Calculated properties

Within PBEsol, W7Rh6 (#166) is found to have a cell volume (hexagonal axes, Z = 3) of 579.2 Å³.
KHf4Nb2N9 (P2/m) was studied in r2SCAN, where its cell volume equals 223.4 Å³, its number of atoms in the cell equals 16 and its volume per atom equals 13.96 Å³.